Calculated properties

HfPtSi [F-43m]
functional: DFT (LDA)
bulk modulus: 185 GPa

CsBi(SO4)2 [P-3]
functional: the Bethe-Salpeter equation (on r²SCAN's bands)
binding energy of the lowest singlet exciton by the Bethe-Salpeter equation: 1.508 eV
height of the first bright exciton above the lowest singlet: 0.000 meV
total oscillator strength of the first bright exciton: 4.69 per nm³
height of the lowest singlet exciton above the lowest triplet: 580.7 meV

rhombohedral CY₂ [No. 166]
functional: DFT-PBEsol
phonon-limited resistivity at 300 K: 49.6 μΩ cm
experimental value: resistivity 446 μΩ cm (293 K)

tetragonal GdH₄Mo₃Nb₂ [No. 123]
functional: DFT (r2SCAN)
density: 8.65 g/cm³
cohesive energy: 4.57 eV/atom
states at Fermi level: 0.32 per eV per atom

tetragonal AlGe₂Li₄Rh [No. 115]
functional: DFT (r2SCAN)
density: 4.50 g/cm³
cohesive energy: 3.31 eV/atom
states at Fermi level: 0.24 per eV per atom

orthorhombic Al₁₀Au₃Pt₂ [No. 71]
functional: DFT (r2SCAN)
least plasma energy over polarisations: 7.16 eV
share of sunlight that a flat surface absorbs: 21 %
plasmonic quality −ε1/ε2 at 633 nm: 4.17
reflectance at 633 nm: 88 %
transmittance of daylight through a film 10 nm thick: 68 %
contrast of the reflectance between polarisations at 633 nm: 1 points

rhombohedral AsKO₂ [No. 166]
functional: SevenNet-0 (machine-learned potential)
shear modulus (Hill average): 42.61 GPa
Young's modulus (Hill average): 110.6 GPa
elastic constant C11: 179.4 GPa
elastic constant C12: 71.43 GPa
elastic constant C13: 53.01 GPa
elastic constant C33: 126.4 GPa

cubic ordered Al₀.₂₅In₀.₇₅P [No. 215]
functional: DFT-PBE
formation energy: -0.33 eV/atom

orthorhombic Cs₂O₄SiZn [No. 44]
functional: r²SCANh
formation energy: -2.24 eV/atom

Ti2WB2P2 [P63/mmc], no spin
functional: DFT (r2SCAN)
volume: 12.0 Å³/atom

monoclinic Al₂GdO₆Y [No. 11]
functional: DFT (r2SCAN)
shear modulus: 124 GPa
Young's modulus: 309 GPa

cubic B₃InN₄ [No. 215]
functional: revTPSS
hole mass (harmonic mean over directions): 1.039 m_e